DFT results

Y<sub>5</sub>TiN<sub>6</sub> (C2/m) by r2SCAN meta-GGA -> electronic density of states at the Fermi level N(E<sub>F</sub>) 0.15 per eV per atom
Pd<sub>5</sub>GaAs (P4/mmm) by r2SCAN meta-GGA -> electronic density of states at the Fermi level N(E<sub>F</sub>) 0.12 per eV per atom
In<sub>4</sub>Ge (C2/m) by r2SCAN meta-GGA -> electronic density of states at the Fermi level N(E<sub>F</sub>) 0.38 per eV per atom
Co2Sn13 (P-1) by r2SCAN meta-GGA -> electronic density of states at the Fermi level N(E<sub>F</sub>) 0.35 per eV per atom
CaPdSb<sub>2</sub> (Cmcm) by r²SCAN+rVV10 -> electronic density of states at the Fermi level N(E<sub>F</sub>) 0.35 per eV per atom
Sr<sub>4</sub>GaBi<sub>4</sub> (P4<sub>2</sub>/nmc) by r²SCAN+rVV10 -> electronic density of states at the Fermi level N(E<sub>F</sub>) 0.44 per eV per atom
MoRhP2 (P63/mmc) by r2SCAN meta-GGA -> electronic density of states at the Fermi level N(E<sub>F</sub>) 0.42 per eV per atom
AgAu<sub>3</sub>ZnGa (P2<sub>1</sub>/m) by r2SCAN meta-GGA -> electronic density of states at the Fermi level N(E<sub>F</sub>) 0.26 per eV per atom